{"formula": "gallium oxyhydroxide", "sg": "R3m, rhombohedral", "xc": "r2SCAN", "calculated energy band gap [eV]": 4.48, "measured": "GaO(OH) (α, Pnma): optical gap 5.27 eV (direct allowed transition, sol-gel dip-coated film on quartz, UV-VIS absorption)"}
{"formula": "Li6S2Se", "sg": "Immm, orthorhombic", "xc": "PBE", "calculated density [g/cm^3]": 2.09, "ΔE vs. competing phases [meV per atom]": 5, "cohesive energy Ec [eV atom⁻¹]": 3.37}